DFT results

Q: What does r2SCAN with HSE06 band edges give for Fe replacing Li (FeLi) in Li<sub>3</sub>HoSb<sub>2</sub> (P-3m1, No. 164) (site 2d at 1/3 2/3 0.15) (remark: further charges may be stable)?
A: The unpaired electron count at charge 0 is 3.

Task: estimate the r2SCAN with HSE06 band edges result for Co on Zr's site in Ca2ZrO4 (Pbam) (remark: further charges may be stable).
Answer: unpaired electron count at charge +1 2, unpaired electron count at charge -1 4, unpaired electron count at charge -2 3 and unpaired electron count at charge -3 2

Task: estimate the r2SCAN+rVV10 with HSE06 band edges result for N replacing S (NS) in rock-salt barium monosulfide (Fm-3m, No. 225) (remark: further charges may be stable).
Answer: unpaired electron count at charge +2 1, unpaired electron count at charge 0 1 and unpaired electron count at charge -1 0.00

Q: What does r2SCAN+rVV10 with HSE06 band edges give for an Y self-interstitial (Y<sub>i</sub>) in YScSe<sub>3</sub> (C2/m, No. 12) (remark: further charges may be stable)?
A: The unpaired electron count at charge +3 is 0.00 and the unpaired electron count at charge +2 is 1.

Q: What does r2SCAN+rVV10 with HSE06 band edges give for N replacing Se (NSe) in 1T-SnSeS?
A: The unpaired electron count at charge +1 is 0.00, the unpaired electron count at charge 0 is 1 and the unpaired electron count at charge -1 is 0.00.

Q: What does r2SCAN+rVV10 with HSE06 band edges give for Sc on Be's site in alpha-BeCl2 (Ibam)?
A: The unpaired electron count at charge +1 is 0.00, the unpaired electron count at charge 0 is 1, the unpaired electron count at charge -1 is 0.00 and the unpaired electron count at charge -2 is 1.

Task: estimate the r2SCAN with HSE06 band edges result for Ti replacing Y (TiY) in orthorhombic yttrium(III) fluoride (remark: further charges may be stable).
Answer: unpaired electron count at charge +1 0.00, unpaired electron count at charge 0 1, unpaired electron count at charge -1 2 and unpaired electron count at charge -3 2

Task: estimate the r2SCAN with HSE06 band edges result for Si on Mg's site in Mg2SiSe4 (Pnma) (site 4a at 0 0 0).
Answer: unpaired electron count at charge +2 0.00, unpaired electron count at charge +1 1 and unpaired electron count at charge 0 0.00

Q: What does r2SCAN with HSE06 band edges give for P at an interstitial site (P<sub>i</sub>) in Al<sub>7</sub>BN<sub>8</sub> (Cm, No. 8)?
A: The unpaired electron count at charge +5 is 0.00, the unpaired electron count at charge +3 is 0.00, the unpaired electron count at charge +2 is 1, the unpaired electron count at charge +1 is 0.00, the unpaired electron count at charge 0 is 1 and the unpaired electron count at charge -1 is 0.00.

Task: estimate the r2SCAN+rVV10 with HSE06 band edges result for Mn replacing Al (MnAl) in AgAlTe<sub>2</sub> (silver aluminum ditelluride) (I-42d, No. 122) (remark: further charges may be stable).
Answer: unpaired electron count at charge 0 4 and unpaired electron count at charge -1 5

Q: What does r2SCAN with HSE06 band edges give for F replacing S (FS) in marcasite ferrous disulfide?
A: The unpaired electron count at charge +1 is 0.00, the unpaired electron count at charge 0 is 1 and the unpaired electron count at charge -1 is 0.00.

Task: estimate the r2SCAN with HSE06 band edges result for Sn replacing Ga (SnGa) in ZnGa<sub>2</sub>SiAs<sub>4</sub> (I-42m, No. 121).
Answer: unpaired electron count at charge +1 0.00 and unpaired electron count at charge 0 1

Q: What does r2SCAN with HSE06 band edges give for an In vacancy (VIn) in wolframite indium orthoniobate (remark: further charges may be stable)?
A: The unpaired electron count at charge +2 is 1, the unpaired electron count at charge +1 is 2 and the unpaired electron count at charge -3 is 0.00.

Task: estimate the r2SCAN with HSE06 band edges result for Eu replacing Pb (EuPb) in Pb<sub>3</sub>ZrTi<sub>2</sub>O<sub>9</sub> (Pmm2, No. 25) (site 1a at 0 0 0).
Answer: unpaired electron count at charge +1 6 and unpaired electron count at charge 0 7

Q: What does r2SCAN with HSE06 band edges give for C replacing O (CO) in MgSeO<sub>4</sub> (magnesium selenate) (Cmcm, No. 63) (site 8g at 0.25 0.47 0.25)?
A: The unpaired electron count at charge +2 is 0.00, the unpaired electron count at charge +1 is 1 and the unpaired electron count at charge 0 is 0.00.

Task: estimate the r2SCAN with HSE06 band edges result for a S self-interstitial (S<sub>i</sub>) in Zn<sub>8</sub>Se<sub>7</sub>S (F-43m, No. 216).
Answer: unpaired electron count at charge +1 1 and unpaired electron count at charge 0 0.00

Task: estimate the r2SCAN+rVV10 with HSE06 band edges result for a Br self-interstitial (Br<sub>i</sub>) in ThNBr (thorium nitride bromide) (P4/nmm, No. 129).
Answer: unpaired electron count at charge +1 0.00, unpaired electron count at charge 0 1 and unpaired electron count at charge -1 0.00

Task: estimate the r2SCAN with HSE06 band edges result for substitutional Mo (MoSi) in c-elemental silicon (remark: further charges may be stable).
Answer: unpaired electron count at charge 0 2 and unpaired electron count at charge -1 1

Task: estimate the r2SCAN with HSE06 band edges result for K replacing Ba (KBa) in Ruddlesden-Popper dibarium stannate (remark: further charges may be stable).
Answer: unpaired electron count at charge 0 1 and unpaired electron count at charge -1 0.00

Q: What does r2SCAN with HSE06 band edges give for Co replacing Te (CoTe) in Bi<sub>3</sub>(TeO<sub>6</sub>)(BO<sub>3</sub>) (P6<sub>3</sub>, No. 173) (remark: further charges may be stable)?
A: The unpaired electron count at charge +3 is 4, the unpaired electron count at charge +1 is 2, the unpaired electron count at charge -1 is 2, the unpaired electron count at charge -2 is 1, the unpaired electron count at charge -3 is 0.00 and the unpaired electron count at charge -4 is 3.

Task: estimate the r2SCAN with HSE06 band edges result for Sr on Y's site in Sr2YTaO6 (P21/c).
Answer: unpaired electron count at charge +1 0.00, unpaired electron count at charge 0 1 and unpaired electron count at charge -1 0.00

Task: estimate the r2SCAN with HSE06 band edges result for Li at an interstitial site (Li<sub>i</sub>) in W<sub>2</sub>O<sub>3</sub>(PO<sub>4</sub>)<sub>2</sub> (Pnma, No. 62) (remark: further charges may be stable).
Answer: unpaired electron count at charge +1 0.00 and unpaired electron count at charge 0 1

Q: What does r2SCAN with HSE06 band edges give for an O vacancy (VO) in sinoite (disilicon dinitride oxide) (remark: further charges may be stable)?
A: The unpaired electron count at charge +2 is 0.00, the unpaired electron count at charge 0 is 0.00, the unpaired electron count at charge -1 is 1 and the unpaired electron count at charge -2 is 0.00.

Task: estimate the r2SCAN with HSE06 band edges result for As replacing N (AsN) in α-trisilicon tetranitride (site 6c at 0.0 0.69 0.04) (remark: further charges may be stable).
Answer: unpaired electron count at charge -4 0.00